First-principles data

r²SCAN+rVV10 run on CsAg2Br2F (P21/m) finished: volume of the conventional unit cell = 300.7 Å³, number of atoms in the cell = 12, volume per atom = 25.06 Å³
r²SCAN run on Al₂PAs (R3m) finished: cell volume (hexagonal axes) = 260.8 Å³, number of atoms in the cell = 12, volume per atom = 21.74 Å³
PBEsol run on BaCa₂As₂ (P3̄m1) finished: unit cell volume (Z = 1) = 159.5 Å³, volume per atom = 31.90 Å³
r²SCAN+rVV10 run on LiBiS2 (R-3m) finished: unit cell volume (hexagonal axes) = 253.9 Å³, number of atoms in the cell = 12, volume per atom = 21.16 Å³
PBE+D3 run on La₁₀OSe₁₄ (I4₁/acd) finished: volume of the unit cell (200 atoms) = 5224 Å³, volume per atom = 26.12 Å³
PBEsol run on CaAl₃Ge (Cm) finished: unit cell volume (10 atoms) = 201.6 Å³, volume per atom = 20.16 Å³
optB88-vdW run on Ta₃Nb (Fm3̄m) finished: volume of the conventional unit cell = 289.9 Å³, number of formula units Z = 4
PBEsol run on antiperovskite Ni₃InN finished: volume of the conventional unit cell = 55.72 Å³, number of formula units Z = 1
PBE run on VCrH (P4/nmm) finished: volume of the conventional unit cell = 55.20 Å³, number of atoms in the cell = 6
r²SCAN run on Li₂LaGe (Fm3̄m) finished: conventional cell volume (Z = 4) = 304.8 Å³
PBEsol run on PtPdAgB (R3m) finished: unit-cell volume (hexagonal axes, Z = 3) = 167.0 Å³, volume per atom = 13.91 Å³
r²SCAN run on Ti₃VMn₂C (P4/mmm) finished: cell volume V = 94.99 Å³, number of formula units Z = 1